Simulation summary

Calculations on Te vacancy in Ge4Te3Se (space group R3m) with r2SCAN+rVV10 with HSE06 band edges (remark: further charges may be stable) yield a (0/2-) CTL above the VBM of 0.01 eV and a (0/2-) CTL below the CBM of 0.47 eV.
Calculations on the (110) surface of MgSc4Ag (space group P4/mmm) (d_slab = 9.2 Å) with r²SCAN yield a mean density of states in a window of roughly ±0.2 eV centred on EF of 1.379 states/eV per atom.
Calculations on Ga2GeTe (space group P-4m2) with r2SCAN+rVV10 yield a computed energy gap of 0.65 eV.
With HSE, we obtain for Ba4Te3F2 (space group C2/m) a computed energy gap of 2.43 eV.
Calculations on LiFeF4 (space group C2/c) with r2SCAN+U yield a 46 component of the elastic stiffness tensor in Voigt notation of 0.3 GPa.
With r2SCAN+rVV10, we obtain for a tetragonal MoSi2 (101)/hexagonal YSF (10-10) stack, fit 2 (remark: this method failed a lab check: work of separation) a work of separation (WoS) of 1.04 J m⁻².
Calculations on AgBF4 (space group Pnma) with GW (G0W0 from r2SCAN) yield a computed energy gap of 7.53 eV.
With r²SCAN, we obtain for CaLuF5 (space group C2/c) a shortest Lu–F distance of 2.21 Å and a shortest Ca–F distance of 2.37 Å.
With r²SCAN, we obtain for KTi12Ga3C6O6 (space group P-62m) a V/N of 13.3 A^3/atom.
Calculations on LaEuZr2O7 (space group Imma) with r²SCAN yield an energy separation between the spin-up and spin-down valence band maxima of 0.37 eV and an opposite-spin conduction band edge above the CBM of 3.32 eV.
Calculations on a F dopant on a Te site (F(Te)) in Cd3ZnTe4 (space group I-42m) with r2SCAN+rVV10 with HSE06 band edges yield a 0–0 transition energy for electron capture starting from charge state 0 of 1.06 eV, a dFC (electron capture, initial charge state 0) of 0.98 eV, an average phonon energy for electron capture in charge state 0 of 10 meV, a Huang–Rhys factor (lower bound) for electron capture in the 0 charge state of 96.7 and a classical energy barrier to non-radiative electron capture by the defect in charge state 0 of 0.00 eV.
Calculations on an isolated Fe impurity in pentaniobium trisilicide (space group I4/mcm) with r²SCAN yield a dissolution energy of iron of 0.24 eV, an E_sol(Fe) at the solubility limit of 0.44 eV and a Fe-induced volume change per dopant atom of -5.8 Å^3.
With HSE, we obtain for L12 CrPd3 (space group Pm-3m) a magnetic moment of 0.17 μB/atom.
Calculations on NaSc2BiO6 (space group R3) (at p = 16 GPa) with revPBE0+SOC yield a lowest zone-centre optic mode frequency (negative when imaginary) of 169.3 cm^-1.
With r2SCAN+rVV10, we obtain for RbPbYCl6 (space group P-31c) an ab-plane hole mass of 13 m_0 and a hole effective mass along [001] of 20 m_0.
With r2SCAN+U, we obtain for MgFeO3 (space group Pnma) a magnetic moment of 0.80 μB/atom.